{"formula": "AlAsSZn", "sg": "R3m, No. 160", "case": "Pm_Zn", "xc": "r2SCAN with HSE06 band edges", "remark": "further charges may be stable; 4f levels left out", "transition level (+/−) above Ev [eV]": 2.14, "transition level (+/−) below Ec [eV]": 0.13}
{"formula": "CuC4ONH7Cl", "sg": "C2/m, No. 12", "xc": "r2SCAN+rVV10", "distance to the convex hull [meV/atom]": 221, "cohesive energy (E_coh) [eV/atom]": 4.31, "ρ [g/cc]": 2.03}
{"formula": "BaCuSn3", "sg": "I4mm, No. 107", "case": "(100) surface plane, 4.9 Å film", "xc": "GGA-PBEsol", "remark": "doubtful", "mean density of states in a window of roughly ±0.2 eV centred on EF [states/eV per atom]": 0.741}
{"formula": "NaCl-type SYb", "xc": "rev-vdW-DF2", "stiffness matrix element C33 [GPa]": 186, "stiffness matrix element C44 [GPa]": 39.0, "stiffness matrix element C66 [GPa]": 39.0}
{"formula": "Mg3Sn2O7", "sg": "Cmc21", "xc": "r²SCAN", "Ps [μC cm⁻²]": 23.8, "ferroelectric switching barrier (upper bound) [meV/atom]": 68.6, "upper bound to the double-well depth of the polar distortion [meV/atom]": 68.6, "upper bound on the ideal switching field [MV/cm]": 90.8, "E_nonpolar − E_polar [meV/atom]": 68.6}
{"formula": "CaLu2O4", "sg": "Pnma, No. 62", "case": "La_Ca", "xc": "r2SCAN with HSE06 band edges", "remark": "further charges may be stable", "number of unpaired spins in charge state +1": 0.00, "number of unpaired spins in charge state 0": 1}
{"formula": "2Ha-Se2Ta", "case": "+0.8% uniaxial strain along [1-100]", "xc": "r2SCAN+D3(BJ)", "remark": "without LO-TO splitting", "highest-frequency Γ mode without LO–TO splitting [1/cm]": 265}
{"formula": "FeIrY", "sg": "Imma, No. 74", "xc": "r²SCAN", "partial DOS of Y 4d states at EF per eV and Y atom": 0.34, "partial DOS of Fe 3d states at EF per eV and Fe atom": 0.64, "partial DOS of Ir 5d states at EF per eV and Ir atom": 0.35}